First-principles data

Q: What does ensemble Monte Carlo (on r²SCAN's valleys corrected by HSE06) give for Ag2MgGeS4 (Pc) (bands: hse06, direction: fastest, kelvin: 300, field: 100, length: 50)?
A: The maximum electron drift velocity is 1.59 10⁷ cm/s, the electric field to reach 90% of the maximum electron drift velocity is 56 kV/cm, the electric field at peak electron drift velocity is 76 kV/cm, the (v_peak − vd(2E_peak))/v_peak for electrons is 28 %, the v_drift (electrons, F = 100 kV/cm) is 1.49 10⁷ cm/s and the average energy per electron in an electric field of 100 kV/cm is 0.355 eV.

Q: What does Monte Carlo on r²SCAN's valleys give for AlGeTe3 (P-31m) (bands: r2scan, direction: fastest, kelvin: 300, field: 100, length: 50)?
A: The maximum electron drift velocity is 0.443 10⁷ cm/s, the electric field to reach 90% of the maximum electron drift velocity is 60 kV/cm, the (v_peak − vd(2E_peak))/v_peak for electrons is 8 %, the v_drift (electrons, F = 100 kV/cm) is 0.44 10⁷ cm/s, the average energy per electron in an electric field of 100 kV/cm is 0.125 eV and the average electron velocity over the first 50 nm at 100 kV/cm is 0.47 10⁷ cm/s.

Q: What does ensemble Monte Carlo (on r²SCAN's valleys corrected by HSE06) give for AlCdCuHgTe5Zn (P1, no. 1) (bands: hse06, direction: fastest, kelvin: 300, field: 100, length: 50)?
A: The maximum electron drift velocity is 1.28 10⁷ cm/s, the electric field to reach 90% of the maximum electron drift velocity is 8.3 kV/cm, the electric field at peak electron drift velocity is 11 kV/cm, the (v_peak − vd(2E_peak))/v_peak for electrons is 31 %, the v_drift (electrons, F = 100 kV/cm) is 0.47 10⁷ cm/s and the average energy per electron in an electric field of 100 kV/cm is 0.641 eV.